HSE12 run on AgCo4Se8 (001) surface (space group #216), thickness t = 14.9 Å finished: workfunction = 6.0 eV